Computed values

amorphous hafnium yttrium lanthanum oxynitride (Y/(Hf+Y+La) = 0.18, La/(Hf+Y+La) = 0.06, N/(N+O) = 0.24)
functional: r2SCAN+rVV10
remark: a learned potential made the glass; this method failed its lab check; its conductivities tend to be low
κ_AF(600 K): 0.917 W/mK

tetragonal AgBiSe2O8 [I-4]
functional: r2SCAN
distance between the nearest selenium and oxygen atoms: 1.66 angstrom
distance between the nearest bismuth and oxygen atoms: 2.46 angstrom
distance between the nearest silver and oxygen atoms: 2.51 angstrom

hexagonal Sc8Te [P-62m]
functional: r2SCAN
average phonon frequency of the Sc atoms: 172 cm-1
average phonon frequency of the Te atoms: 111 cm-1

monoclinic C9H8Br2O3 [P2_1]
functional: r2SCAN+rVV10
electron effective mass m_e* along the b direction: 2.4 m0
electron effective mass m_e* along the a direction: 2.9 m0